DFT results

We ran r2SCAN+rVV10 with HSE06 band edges on monoclinic Cu2GeS3(010) on TiO2(101) (I41/amd) and found that its ΔEv (film relative to the substrate) is 2.76 eV and its ΔEc (film relative to the substrate) is 0.397 eV.

We ran r2SCAN+rVV10 with HSE06 band edges on Fm-3m KCl(100) on R-3c IrF3(10-11) and found that its ΔEv (film relative to the substrate) is -0.262 eV and its ΔEc (film relative to the substrate) is 3.10 eV.

When tetragonal ZnCN2(110) on orthorhombic YCuS2(100) is calculated with r2SCAN+rVV10 with HSE06 band edges, the ΔEv (film relative to the substrate) is -1.14 eV and the ΔEc (film relative to the substrate) is 1.13 eV.

When trigonal CaZn2As2(10-11) on orthorhombic Ag3PS4(010) is calculated with r2SCAN+rVV10 with HSE06 band edges, the ΔEv (film relative to the substrate) is 1.27 eV and the ΔEc (film relative to the substrate) is 0.18 eV.